DFT results

Compound; Symmetry; Case; Functional; Remark; Result
NdAgPb; P63mc; electrons; r2SCAN + SOC; The undoped crystal's own electrons and holes change the coefficient by 10 μV/K or more up to 10²¹ per cm³ at 300 K, up to 10²¹ at 600 K and up to 10²¹ at 900 K, and the second set's often at heavier doping and lower temperature too. Those values hang on the overlap, and on giving electrons and holes the same relaxation time. r2SCAN can close a real gap. In the DFT code and without spin-orbit coupling, HSE06 gives these bands no gap; "Seebeck coefficient at 600 K (doping 1e+18 per cm³) -31 μV/K; Seebeck coefficient at 600 K (doping 1e+19 per cm³) -32 μV/K; Seebeck coefficient at 600 K (doping 1e+20 per cm³) -35 μV/K; Seebeck coefficient at 600 K (doping 1e+21 per cm³) -43 μV/K"
V2O4(OH); C2/m; -; r2SCAN+U; -; "effective density of valence states at 300 K 7.7e+19 per cm³; distance to the next valence band of its spin 0.41 eV; distance to the valence top of the other spin 1.49 eV"
tetragonal La2Cr2CSi2; #139; -; LDA; -; energy of formation -0.47 eV/atom
Mn2TiO4; P4322; (100) surface, ending in half a plane of O over Mn3Ti, from the bulk band edges; r2SCAN+U; -; surface electron affinity 3.39 eV
SrCoAuP; P4/nmm; -; r2SCAN; -; states at Fermi level with spin-orbit coupling 0.52 per eV per atom
tetragonal InSn4S5; #87; -; r2SCAN; -; "interband ε2 (3 eV) 22; interband ε2 (5 eV) 6.8"
orthorhombic AlBO3; #62; -; r2SCAN shifted to the HSE06 gap; -; "refractive index at long wavelengths 1.70; electronic permittivity 2.88; refractive index at 589 nm 1.71; birefringence at long wavelengths 0.035; birefringence at 589 nm 0.036; Abbe number 90"
tetragonal SrPa2PuO8; #119; -; r2SCAN; -; "energy above hull 33 meV/atom; cohesive energy 7.14 eV/atom; density 9.51 g/cm³; formation energy with spin-orbit coupling -3.784 eV/atom"
monoclinic NaCaTiTaO6; #7; -; r2SCAN + SOC; -; r2SCAN gap with the coupling 2.94 eV
ScW3B4; Pmm2; -; r2SCAN; -; "elastic constant (C44) 233 GPa; elastic constant (C55) 219 GPa; elastic constant (C66) 250 GPa"
orthorhombic Ag3Zn2In; #59; -; r2SCAN; -; "width of hyperbolic range 0.00 eV; mean interband ε2 from 800 to 2500 nm 31"
monoclinic Ac2O2(SO4); #15; -; r2SCAN shifted to the HSE06 gap; -; "refractive index at long wavelengths 1.82; electronic permittivity 3.33; refractive index at 589 nm 1.84; birefringence at long wavelengths 0.016; birefringence at 589 nm 0.017; Abbe number 61"